{"compound": "IrSnTlBr6", "space_group": "R3, No. 146", "method": "HSE06 hybrid DFT", "calculated electronic band gap [eV]": 2.61}
{"compound": "SmTeI", "space_group": "Pmmn, No. 59", "method": "DFT (PBE)", "density ρ [g cm⁻³]": 4.88, "decomposition energy ΔEd (compound minus competing phases) [meV atom⁻¹]": 5}
{"compound": "ordered Sc0.5Al0.5N", "space_group": "R-3m, No. 166", "method": "DFT (PBEsol)", "softest optical mode frequency at q = 0 (negative if unstable) [cm⁻¹]": 217.2, "mean high-frequency relative permittivity": 8.046, "directionally averaged long-wavelength refractive index": 2.837, "refractive index difference ne − no": -0.026}
{"compound": "AlBP2", "space_group": "P3m1, No. 156", "system": "-1% isotropic strain within the (11-20) plane", "method": "PET-OMat-S (machine-learned potential)", "strain energy [meV atom⁻¹]": 2.756, "average in-plane normal stress (+ tensile, − compressive) [GPa]": -2.737}